compound; space group; case; functional; result
K3SrMg2Cl9; P-3m1; -; r²SCAN+rVV10; "energy above the convex hull 66 meV/atom; E_coh 3.70 eV atom⁻¹; ρ 2.30 g/cc"
Sc2HfCdC; P4/mmm; -; DFT (LDA); mean density of states in a window of roughly ±0.2 eV centred on E_F 0.771 states/eV per atom
TiW2CrN4; P3m1, No. 156; P3m1 order with 4% unlike pairs; v2-sregTM; magnetic moment 0.26 μB/atom
C10H10ClN3O2S; Cc, No. 9; -; r²SCAN + spin-orbit coupling; "spin splitting of the valence band 0.00 meV; spin splitting of the conduction band 0.00 meV"